First-principles data

compound & symmetry & theory & result \\
\hline
Ca$_2$CuZn$_2$P$_3$ & P6$_3$/mmc, No. 194 & r²SCAN & root-mean-square displacement of Ca along one axis at 298 K 0.089 angstrom; root-mean-square displacement of Cu along one axis at 298 K 0.088 angstrom; root-mean-square displacement of Zn along one axis at 298 K 0.095 angstrom; root-mean-square displacement of P along one axis at 298 K 0.080 angstrom \\
MnCrAsO$_6$ & P4$_2$nm, No. 102 & r2SCAN+U & root-mean-square displacement of Mn along one axis at 298 K 0.049 angstrom; root-mean-square displacement of Cr along one axis at 298 K 0.050 angstrom; root-mean-square displacement of As along one axis at 298 K 0.048 angstrom; root-mean-square displacement of O along one axis at 298 K 0.065 angstrom \\
Gd$_6$OsO$_{12}$ & R-3, No. 148 & r²SCAN & root-mean-square displacement of Gd along one axis at 298 K 0.068 angstrom; root-mean-square displacement of Os along one axis at 298 K 0.056 angstrom; root-mean-square displacement of O along one axis at 298 K 0.082 angstrom \\
dihafnium sulfide & P6$_3$/mmc, No. 194 & r²SCAN & root-mean-square displacement of Hf along one axis at 298 K 0.061 angstrom; root-mean-square displacement of S along one axis at 298 K 0.066 angstrom \\